Calculated properties

## orthorhombic Rb2MnBr4 (Fmmm, no. 69), -2% uniaxial strain parallel to [001]
r²SCAN results
longest Br bond length in the first coordination shell: 2.681 Å
mean strain normal to the load axis: 0.587 %